{"compound": "Ag2Ga2Se3Te", "space_group": "C2", "method": "PET-OMat-S (machine-learned potential)", "unit cell volume [Å³]": 435.5, "number of atoms in the cell": 16}
{"compound": "In4SeS3", "space_group": "Cm", "method": "MACE-MPA-0+D3(BJ) (machine-learned potential)", "unit cell volume (16 atoms) [Å³]": 447.0}
{"compound": "BaVSe4", "space_group": "P1", "method": "r²SCAN", "unit cell volume (Z = 6) [Å³]": 942.8}
{"compound": "TbPO4", "space_group": "I41/amd", "method": "LAK", "cell volume V (Z = 4) [Å³]": 293.5, "volume per atom [Å³]": 12.23}
{"compound": "Tm2PdPtBi2", "space_group": "P-4m2", "method": "GGA-PBEsol", "volume of the conventional unit cell [Å³]": 147.2, "number of formula units Z": 1}
{"compound": "AgCu3Ga3", "space_group": "I4mm", "method": "r²SCAN", "unit cell volume (Z = 2) [Å³]": 199.1}
{"compound": "Ru3Ir2Ag", "space_group": "P3m1", "method": "MACE-MPA-0 (machine-learned potential)", "unit cell volume (Z = 1) [Å³]": 87.57}
{"compound": "Ba2C2Cl", "space_group": "C2/c", "method": "TM", "unit cell volume (Z = 4) [Å³]": 516.0, "volume per atom [Å³]": 25.80}
{"compound": "Hg3SSeTe", "space_group": "Cm", "method": "HSE", "unit cell volume (Z = 2) [Å³]": 361.0}
{"compound": "Ti2Co6B", "space_group": "Fm-3m", "method": "PET-OMat-S (machine-learned potential)", "conventional cell volume [Å³]": 393.9, "number of atoms in the cell": 36}
{"compound": "LuNiH3", "space_group": "Cmcm", "method": "r²SCAN", "cell volume [Å³]": 172.2, "number of formula units Z": 4}
{"compound": "BaMgSF2", "space_group": "P4mm", "method": "GGA-PBEsol", "unit cell volume [Å³]": 91.82, "number of atoms in the cell": 5}
{"compound": "Zr2Ni3Cu3", "space_group": "R32", "method": "EAM (force field)", "unit cell volume (hexagonal axes) [Å³]": 322.9, "number of formula units Z": 3}
{"compound": "CsKLi2ZrTe4", "space_group": "P2", "method": "r2SCAN+SOC", "cell volume V (9 atoms) [Å³]": 335.5}
{"compound": "orthorhombic GeS", "space_group": "Pnma", "method": "r2SCAN+rVV10", "unit cell volume (Z = 4) [Å³]": 169.3}
{"compound": "fcc La", "method": "MACE-MPA-0 (machine-learned potential)", "unit cell volume [Å³]": 147.2, "number of atoms in the cell": 4}